Simulation summary

According to PBEsol, argutite (GeO2) has a cell volume V (Z = 2) of 56.64 Å³.

At the PBEsol level, Ni3PdPt2 (space group P2/m) shows a cell volume V (6 atoms) of 76.50 Å³.

According to r2SCAN, Fe3N8Sr8 (space group C2/m) has a cell volume V of 714.4 Å³, a number of formula units Z of 2 and a volume per atom of 18.80 Å³.

At the r2SCAN+rVV10 level, Cs4Zn7Te5O24 (space group P312) shows a cell volume V (40 atoms) of 682.4 Å³ and a volume per atom of 17.06 Å³.